Calculated properties

SnRhPd2 [P4/mmm] was studied in DFT (r2SCAN), where its states at the Fermi level per eV per atom of its element (Pd 4d) equals 0.90, its states at the Fermi level per eV per atom of its element (Rh 4d) equals 1.68, its states at the Fermi level per eV per atom of its element (Sn 5s) equals 0.16 and its states at the Fermi level per eV per atom of its element (Sn 5p) equals 0.19.
LaAu3Ge2 [C2/m] was studied in DFT (r2SCAN), where its states at the Fermi level per eV per atom of its element (La 5d) equals 0.42, its states at the Fermi level per eV per atom of its element (La 4f) equals 0.091, its states at the Fermi level per eV per atom of its element (Au 5d) equals 0.083, its states at the Fermi level per eV per atom of its element (Ge 4s) equals 0.037 and its states at the Fermi level per eV per atom of its element (Ge 4p) equals 0.31.
PdV3C [C2/m] was studied in DFT (r2SCAN), where its states at the Fermi level per eV per atom of its element (V 3d) equals 1.08, its states at the Fermi level per eV per atom of its element (Pd 4d) equals 0.25 and its states at the Fermi level per eV per atom of its element (C 2p) equals 0.054.
ScNiZnIn [F-43m] was studied in DFT (r2SCAN), where its states at the Fermi level per eV per atom of its element (Sc 3d) equals 0.77, its states at the Fermi level per eV per atom of its element (Ni 3d) equals 0.49, its states at the Fermi level per eV per atom of its element (Zn 3d) equals 0.013, its states at the Fermi level per eV per atom of its element (In 5s) equals 0.019 and its states at the Fermi level per eV per atom of its element (In 5p) equals 0.28.
Within DFT (r2SCAN), BaSrPtAu [P3m1] is found to have a states at the Fermi level per eV per atom of its element (Ba 5d) of 0.53, a states at the Fermi level per eV per atom of its element (Sr 4d) of 0.31, a states at the Fermi level per eV per atom of its element (Pt 5d) of 0.12 and a states at the Fermi level per eV per atom of its element (Au 5d) of 0.045.
Cu2SeS [P-4m2] was studied in DFT (r2SCAN), where its states at the Fermi level per eV per atom of its element (Cu 3d) equals 0.60, its states at the Fermi level per eV per atom of its element (Se 4p) equals 1.09 and its states at the Fermi level per eV per atom of its element (S 3p) equals 0.85.
Within DFT (r2SCAN), Fe2Ca2C3 [C2/m] is found to have a states at the Fermi level per eV per atom of its element (Ca 3d) of 0.17, a states at the Fermi level per eV per atom of its element (Fe 3d) of 0.61 and a states at the Fermi level per eV per atom of its element (C 2p) of 0.16.
Within DFT (r2SCAN), ZnAu2Ca3 [P4/mmm] is found to have a states at the Fermi level per eV per atom of its element (Ca 3d) of 0.68, a states at the Fermi level per eV per atom of its element (Au 5d) of 0.052 and a states at the Fermi level per eV per atom of its element (Zn 3d) of 0.006.
Within r²SCAN+rVV10, MnKTe2 [I-4m2] is found to have a states at the Fermi level per eV per atom of its element (Mn 3d) of 0.20, a states at the Fermi level per eV per atom of its element (Te 5s) of 0.006 and a states at the Fermi level per eV per atom of its element (Te 5p) of 0.61.
Within DFT (r2SCAN), SnCo6Sc12 [Im-3] is found to have a states at the Fermi level per eV per atom of its element (Sc 3d) of 0.37, a states at the Fermi level per eV per atom of its element (Co 3d) of 0.27, a states at the Fermi level per eV per atom of its element (Sn 5s) of 0.004 and a states at the Fermi level per eV per atom of its element (Sn 5p) of 0.088.
Within DFT (r2SCAN), Cu4PdPa [F-43m] is found to have a states at the Fermi level per eV per atom of its element (Pa 6d) of 0.63, a states at the Fermi level per eV per atom of its element (Pa 5f) of 1.61, a states at the Fermi level per eV per atom of its element (Pd 4d) of 0.12 and a states at the Fermi level per eV per atom of its element (Cu 3d) of 0.12.
Sn2CaSe4 [Cmcm] was studied in r²SCAN+rVV10, where its states at the Fermi level per eV per atom of its element (Ca 3d) equals 0.086, its states at the Fermi level per eV per atom of its element (Sn 5s) equals 0.26, its states at the Fermi level per eV per atom of its element (Sn 5p) equals 0.051 and its states at the Fermi level per eV per atom of its element (Se 4p) equals 0.24.
InSbTe2 [P21/m] was studied in r²SCAN+rVV10, where its states at the Fermi level per eV per atom of its element (In 5s) equals 0.085, its states at the Fermi level per eV per atom of its element (In 5p) equals 0.044, its states at the Fermi level per eV per atom of its element (Sb 5s) equals 0.016, its states at the Fermi level per eV per atom of its element (Sb 5p) equals 0.17, its states at the Fermi level per eV per atom of its element (Te 5s) equals 0.008 and its states at the Fermi level per eV per atom of its element (Te 5p) equals 0.10.
BiRh4La2As3 [P-4m2] was studied in DFT (r2SCAN), where its states at the Fermi level per eV per atom of its element (La 5d) equals 0.60, its states at the Fermi level per eV per atom of its element (La 4f) equals 0.10, its states at the Fermi level per eV per atom of its element (Rh 4d) equals 0.72, its states at the Fermi level per eV per atom of its element (Bi 6s) equals 0.052, its states at the Fermi level per eV per atom of its element (Bi 6p) equals 0.36 and its states at the Fermi level per eV per atom of its element (As 4s) equals 0.041.
Zr3Rh3Zn2 [P63/mcm] was studied in DFT (r2SCAN), where its states at the Fermi level per eV per atom of its element (Zr 4d) equals 0.95, its states at the Fermi level per eV per atom of its element (Rh 4d) equals 0.36 and its states at the Fermi level per eV per atom of its element (Zn 3d) equals 0.015.
Within DFT (r2SCAN), Rh3ZrB [Pm-3m] is found to have a states at the Fermi level per eV per atom of its element (Zr 4d) of 0.002, a states at the Fermi level per eV per atom of its element (Rh 4d) of 0.015 and a states at the Fermi level per eV per atom of its element (B 2p) of 0.008.
NbIr3Ga2 [P4/mmm] was studied in DFT (r2SCAN), where its states at the Fermi level per eV per atom of its element (Nb 4d) equals 0.68, its states at the Fermi level per eV per atom of its element (Ir 5d) equals 0.24, its states at the Fermi level per eV per atom of its element (Ga 4s) equals 0.011 and its states at the Fermi level per eV per atom of its element (Ga 4p) equals 0.073.
GaNi3Y2Si4 [P-4m2] was studied in DFT (r2SCAN), where its states at the Fermi level per eV per atom of its element (Y 4d) equals 0.41, its states at the Fermi level per eV per atom of its element (Ni 3d) equals 0.30, its states at the Fermi level per eV per atom of its element (Ga 4s) equals 0.028, its states at the Fermi level per eV per atom of its element (Ga 4p) equals 0.12 and its states at the Fermi level per eV per atom of its element (Si 3p) equals 0.20.
MoTi4 [I4/m] was studied in DFT (r2SCAN), where its states at the Fermi level per eV per atom of its element (Ti 3d) equals 1.31 and its states at the Fermi level per eV per atom of its element (Mo 4d) equals 0.50.
Within DFT (r2SCAN), MnTa [Pm-3m] is found to have a states at the Fermi level per eV per atom of its element (Ta 5d) of 0.12 and a states at the Fermi level per eV per atom of its element (Mn 3d) of 0.19.
Within DFT (r2SCAN), Sc6AuSe3S2 [C2/m] is found to have a states at the Fermi level per eV per atom of its element (Au 5d) of 0.054, a states at the Fermi level per eV per atom of its element (Sc 3d) of 0.66, a states at the Fermi level per eV per atom of its element (Se 4p) of 0.066 and a states at the Fermi level per eV per atom of its element (S 3p) of 0.039.
AmAgRaTe3 [Cmcm] was studied in r²SCAN+rVV10, where its states at the Fermi level per eV per atom of its element (Ag 4d) equals 0.063, its states at the Fermi level per eV per atom of its element (Ra 6d) equals 0.082, its states at the Fermi level per eV per atom of its element (Am 6d) equals 0.089, its states at the Fermi level per eV per atom of its element (Am 5f) equals 1.71, its states at the Fermi level per eV per atom of its element (Te 5s) equals 0.005 and its states at the Fermi level per eV per atom of its element (Te 5p) equals 0.34.
Within DFT (r2SCAN), CoSc6Sb2 [P-62m] is found to have a states at the Fermi level per eV per atom of its element (Sc 3d) of 0.72, a states at the Fermi level per eV per atom of its element (Co 3d) of 0.26, a states at the Fermi level per eV per atom of its element (Sb 5s) of 0.008 and a states at the Fermi level per eV per atom of its element (Sb 5p) of 0.065.
Within DFT (r2SCAN), Al3TiZr5 [P63/mcm] is found to have a states at the Fermi level per eV per atom of its element (Zr 4d) of 1.02, a states at the Fermi level per eV per atom of its element (Ti 3d) of 0.60 and a states at the Fermi level per eV per atom of its element (Al 3p) of 0.21.
SrCu2Sb2 [C2/m] was studied in DFT (r2SCAN), where its states at the Fermi level per eV per atom of its element (Sr 4d) equals 0.098, its states at the Fermi level per eV per atom of its element (Cu 3d) equals 0.050, its states at the Fermi level per eV per atom of its element (Sb 5s) equals 0.033 and its states at the Fermi level per eV per atom of its element (Sb 5p) equals 0.21.
Within DFT (r2SCAN), PtPd9Y2 [P4/mmm] is found to have a states at the Fermi level per eV per atom of its element (Y 4d) of 0.20, a states at the Fermi level per eV per atom of its element (Pd 4d) of 0.64 and a states at the Fermi level per eV per atom of its element (Pt 5d) of 1.25.
Zn16AgLa2 [R3m] was studied in DFT (r2SCAN), where its states at the Fermi level per eV per atom of its element (La 5d) equals 0.90, its states at the Fermi level per eV per atom of its element (La 4f) equals 0.10, its states at the Fermi level per eV per atom of its element (Ag 4d) equals 0.038 and its states at the Fermi level per eV per atom of its element (Zn 3d) equals 0.006.
Ti2Rh5Au [Pbam] was studied in DFT (r2SCAN), where its states at the Fermi level per eV per atom of its element (Ti 3d) equals 0.42, its states at the Fermi level per eV per atom of its element (Rh 4d) equals 0.68 and its states at the Fermi level per eV per atom of its element (Au 5d) equals 0.20.
ZnAg6MgBa2 [C2/m] was studied in DFT (r2SCAN), where its states at the Fermi level per eV per atom of its element (Ba 5d) equals 1.00, its states at the Fermi level per eV per atom of its element (Ag 4d) equals 0.048 and its states at the Fermi level per eV per atom of its element (Zn 3d) equals 0.010.
ZnCoY6 [I4/mmm] was studied in DFT (r2SCAN), where its states at the Fermi level per eV per atom of its element (Y 4d) equals 0.87, its states at the Fermi level per eV per atom of its element (Co 3d) equals 0.31 and its states at the Fermi level per eV per atom of its element (Zn 3d) equals 0.020.
Zr5Sn2Si2 [Cmce] was studied in DFT (r2SCAN), where its states at the Fermi level per eV per atom of its element (Zr 4d) equals 0.86, its states at the Fermi level per eV per atom of its element (Sn 5s) equals 0.019, its states at the Fermi level per eV per atom of its element (Sn 5p) equals 0.23 and its states at the Fermi level per eV per atom of its element (Si 3p) equals 0.087.
RuMn3Nb2 [C2/m] was studied in DFT (r2SCAN), where its states at the Fermi level per eV per atom of its element (Nb 4d) equals 1.36, its states at the Fermi level per eV per atom of its element (Mn 3d) equals 0.71 and its states at the Fermi level per eV per atom of its element (Ru 4d) equals 0.59.